Computed values

Calculations on positive charge carriers (holes) in AgAlO2 in P6_3/mmc, No. 194 with r²SCAN with spin–orbit coupling yield a Seebeck coefficient (1e+18 cm⁻³ doping, 300 K) of 827 μV K⁻¹, a Seebeck coefficient (1e+19 cm⁻³ doping, 300 K) of 629 μV K⁻¹, a Seebeck coefficient (1e+20 cm⁻³ doping, 300 K) of 430 μV K⁻¹ and a Seebeck coefficient (1e+21 cm⁻³ doping, 300 K) of 230 μV K⁻¹.
Calculations on SnGeO3 in C2/c, No. 15 with DFT-r2SCAN yield a 1D u_rms(Sn) at 0 K of 0.038 angstrom, a 1D u_rms(Ge) at 0 K of 0.036 angstrom and a 1D u_rms(O) at 0 K of 0.064 angstrom.
Calculations on MoSe6ICl6 in P-1, No. 2 with r²SCAN+U+rVV10 shifted to the HSE06 gap yield a theoretical absorption edge offset above E_g of 0.02 eV, an optical absorption edge at 10 μm⁻¹ (direct transitions only) of 1.21 eV, a direct-transition absorption coefficient α(589 nm) of 7.6 per μm and a η_max of an ideal 0.5 μm thick solar cell (direct transitions only) of 28.9 %.
With DFT-HSE06, we obtain for PbIBr in Pnma, No. 62 a theoretical bandgap of 3.3 eV.
Calculations on Rh5GaAl4 in P4/mmm with DFT-r2SCAN yield an average QTAIM atomic volume of Rh of 20.4 Å3, an average QTAIM atomic volume of Ga of 10.7 Å3 and an average QTAIM atomic volume of Al of 5.0 Å3.
Calculations on ZnSc3N2 in P6_3/mmc, No. 194 with DFT-r2SCAN yield an absorption cross section per unit volume of a small sphere in water from 400 to 700 nm of 26 μm²/μm³ and an absorption cross section per unit volume of a small sphere in water from 700 to 1350 nm of 8.7 μm²/μm³.
With DFT-HSE06, we obtain for Sc2AlN3 in Immm, No. 71 (pressure: 5 GPa) a theoretical bandgap of 1.5 eV.
With DFT-r2SCAN, we obtain for MgIrCuZn in F-43m, No. 216 an Ir-5d N(E_F) per eV per Ir atom of 0.45, a Cu-3d N(E_F) per eV per Cu atom of 0.11 and a Zn-3d N(E_F) per eV per Zn atom of 0.013.
Calculations on C8H4F3NO3 in Pnma, No. 62 with DFT-HSE06 yield a theoretical bandgap of 3.8 eV.
With r²SCAN with spin–orbit coupling, we obtain for WFe3Ir4 in C2/m, No. 12 a spin magnetisation of 0.33 T.
With DFT-r2SCAN, we obtain for PdPtAgIn in Pmmm, No. 47 a formation energy from the elements of -0.4 eV atom⁻¹.
Calculations on EuF3 in P6_3/m, No. 176 with DFT-HSE06 yield a max. atomic spin moment m_s of 5.874 μB.
Calculations on electrons in BaSrAg2S2F2 in P4mm with HSE06 with spin–orbit coupling yield a (PF/τ)_max (300 K) of 2.5 ×10¹⁰ W/(m K² s), a (PF/τ)_max (600 K) of 6.7 ×10¹⁰ W/(m K² s) and a (PF/τ)_max (900 K) of 11 ×10¹⁰ W/(m K² s).
With DFT-r2SCAN, we obtain for the (101) surface of chalcopyrite ZnSiAs2 in I-42d (ending in half a plane of As over Zn) an energy of the lowest unoccupied surface state below the CBM of 0.26 eV and an azimuthally averaged tensile surface stress of 1.8 N/m.
With DFT-r2SCAN, we obtain for CrSbSe in P2_13, No. 198 (calculated at 600 K) a frequency below which phonons contribute 50% of κ_L of 55 cm^-1 and a frequency below which phonons contribute 90% of κ_L of 84 cm^-1.
Calculations on a Be vacancy in Cu2BeSiSe4 in I-42m, No. 121 (in the growth environment that most promotes this defect) with r²SCAN with HSE06 band edges (remark: further charges may be stable) yield a formation energy in the -2 charge state with the Fermi level at the valence band maximum of 1.66 eV.